DFT results

| Formula | Symmetry | Case | Theory | Remark | Result |
|---|---|---|---|---|---|
| rock-salt ZrN | Fm-3m | dilute Cu solute | r2SCAN | it replaces Zr | heat of solution at saturation 1.37 eV |
| WC-type niobium nitride | P-6m2 | dilute-limit Pt incorporation | r2SCAN | it replaces Nb | heat of solution at saturation 3.71 eV; change of volume 1.6 Å³ per solute atom |
| V8N | P4_2/mnm | dilute-limit Ge incorporation | r2SCAN | it replaces V | heat of solution at saturation 0.45 eV; change of volume 0.3 Å³ per solute atom |
| α-tantalum hemicarbide | - | dilute calcium substitutional on tantalum (CaTa) | r2SCAN | - | heat of solution at saturation 2.91 eV; change of volume 6.7 Å³ per solute atom |
| delta-Sb2Te | - | dilute-limit Zr incorporation | r²SCAN+rVV10 | it replaces Sb | heat of solution at saturation 0.99 eV; change of volume -1.8 Å³ per solute atom |
| Ti3W | Fm-3m | dilute-limit Si incorporation | r2SCAN | it replaces W | heat of solution at saturation 0.01 eV; change of volume 0.1 Å³ per solute atom |
| L12 Cu3Ag | - | dilute-limit Ca incorporation | r2SCAN | it replaces Cu | heat of solution at saturation 1.52 eV; change of volume 15.2 Å³ per solute atom |
| Li15Pd4 | I-43d | dilute-limit Si incorporation | r2SCAN | it replaces Pd | heat of solution at saturation 0.44 eV; change of volume 0.7 Å³ per solute atom |